Compound, Space group, Method, Result
MnGa₂, #123, PBEsol, current-weighted MFP at 300 K 5.4 nm; magnitude of the current spin polarization 0.0 %
Mn3Co3Si2, R3m, PBEsol, current-weighted MFP at 300 K 1.9 nm; current polarization (j_maj − j_min)/(j_maj + j_min) 100 %